r²SCAN with HSE06 band edges predicts that substitutional tin on the bismuth site in Sr$_{2}$Bi$_{2}$O$_{2}$Se$_{3}$ (space group C2/m) (remark: further charges may be stable) has an emission width at 300 K (electron capture at charge 0) of 0.38 eV.

r²SCAN with HSE06 band edges gives the magnesium self-interstitial in alpha-magnesium sulfate (remark: further charges may be stable) an emission width at 300 K (hole capture at charge 0) of 0.90 eV.

HSE06 predicts that a magnesium-on-aluminum antisite defect in magnesium aluminate spinel (space group Fd$\bar{3}$m) (remark: further charges may be stable) has an emission width at 300 K (electron capture at charge 0) of 0.76 eV.

r²SCAN with HSE06 band edges predicts that Al on Si's site in clinoenstatite (MgSiO3) (space group P21/c) (site 4e at 0.05 0.16 0.82) has an emission width at 300 K (electron capture at charge 0) of 0.74 eV.